Calculated properties

Calculations on CdMnSe₂ (cadmium manganese selenide) [Pmm2] with HSE06 (remark: not the ground state) yield a unit cell volume of 331.2 Å³, a number of formula units Z of 3 and a volume per atom of 27.60 Å³.
Calculations on LaBiO₃ (lanthanum bismuth oxide) [R3c] with SevenNet-l3i5+D3(BJ) (machine-learned potential) yield a unit cell volume (hexagonal axes, Z = 6) of 507.0 Å³.